Simulation summary

Within r²SCAN+rVV10, La2SnBi6 in C2/m is found to have a distance to the convex hull of 81 meV per atom, an atomization energy per atom of 3.53 eV per atom, a DOS at the Fermi level of 0.48 per eV per atom, a γ_band of 10.08 mJ/(mol K²), a density ρ of 9.54 g/cm3 and an E_form (SOC) of -0.523 eV per atom.
Rb2UTe3O12 in R-3m was studied in r²SCAN, where its distance to the convex hull equals 17 meV per atom, its atomization energy per atom equals 4.42 eV per atom, its DOS at the Fermi level equals 0.09 per eV per atom, its γ_band equals 3.8 mJ/(mol K²), its density ρ equals 5.55 g/cm3 and its E_form (SOC) equals -1.758 eV per atom.
Within r²SCAN, In3Rh2Sc3 in P-62m, #189 is found to have a distance to the convex hull of 22 meV per atom, an atomization energy per atom of 4.53 eV per atom, a DOS at the Fermi level of 0.56 per eV per atom, a γ_band of 10.56 mJ/(mol K²) and a density ρ of 7.20 g/cm3.
Ir3La2MnSi4 in P-4m2, #115 was studied in r²SCAN, where its distance to the convex hull equals 50 meV per atom, its atomization energy per atom equals 6.07 eV per atom, its DOS at the Fermi level equals 0.56 per eV per atom, its γ_band equals 13.2 mJ/(mol K²), its density ρ equals 9.51 g/cm3 and its E_form (SOC) equals -0.959 eV per atom.
Ti2NbRh in P4/mmm was studied in r²SCAN, where its distance to the convex hull equals 49 meV per atom, its atomization energy per atom equals 5.76 eV per atom, its DOS at the Fermi level equals 1.02 per eV per atom, its γ_band equals 9.64 mJ/(mol K²) and its density ρ equals 7.59 g/cm3.
Within r²SCAN, Sr2ZnSbO6 in R-3 is found to have a distance to the convex hull of 66 meV per atom, an atomization energy per atom of 4.63 eV per atom, a DOS at the Fermi level of 0.50 per eV per atom, a γ_band of 11.9 mJ/(mol K²), a density ρ of 5.99 g/cm3 and an E_form (SOC) of -2.166 eV per atom.
Within r²SCAN, CCo2LaSn2Y in Cm, #8 is found to have a distance to the convex hull of 78 meV per atom, an atomization energy per atom of 4.97 eV per atom, a DOS at the Fermi level of 0.55 per eV per atom, a γ_band of 9.10 mJ/(mol K²), a density ρ of 7.18 g/cm3 and an E_form (SOC) of -0.455 eV per atom.
BIr6Mn2 in Fm-3m, #225 was studied in r²SCAN, where its distance to the convex hull equals 35 meV per atom, its atomization energy per atom equals 6.42 eV per atom, its DOS at the Fermi level equals 0.68 per eV per atom, its γ_band equals 14.49 mJ/(mol K²), its density ρ equals 17.26 g/cm3 and its E_form (SOC) equals -0.249 eV per atom.
Within r²SCAN, Ag2Ca3In in Cmmm, #65 is found to have a distance to the convex hull of 20 meV per atom, an atomization energy per atom of 2.78 eV per atom, a DOS at the Fermi level of 0.49 per eV per atom, a γ_band of 6.84 mJ/(mol K²) and a density ρ of 4.78 g/cm3.
KO3RhSr in C2/m, #12 was studied in r²SCAN, where its distance to the convex hull equals 49 meV per atom, its atomization energy per atom equals 4.56 eV per atom, its DOS at the Fermi level equals 0.28 per eV per atom, its γ_band equals 3.96 mJ/(mol K²) and its density ρ equals 4.80 g/cm3.
Within r²SCAN, FeLa2NZn in P4/mmm, #123 is found to have a distance to the convex hull of 79 meV per atom, an atomization energy per atom of 4.43 eV per atom, a DOS at the Fermi level of 0.36 per eV per atom, a γ_band of 4.30 mJ/(mol K²) and a density ρ of 6.59 g/cm3.
Within r²SCAN, Ag4Au5Pd in P4/mmm, #123 is found to have a distance to the convex hull of 6 meV per atom, an atomization energy per atom of 3.36 eV per atom, a DOS at the Fermi level of 0.30 per eV per atom, a γ_band of 7.0 mJ/(mol K²), a density ρ of 14.77 g/cm3 and an E_form (SOC) of -0.091 eV per atom.